DFT results

formula, symmetry, case, method, result
YFe4P2, P42/mnm, -, r2SCAN, net magnetic moment μ 1.47 Bohr magnetons per atom
monoclinic Ga₃AsSe₃, "Cm, No. 8", T = 600 K, r2SCAN+rVV10, frequency ω at which the normalized cumulative κ_L reaches 50% 46 cm^-1; frequency ω at which the normalized cumulative κ_L reaches 90% 95 cm^-1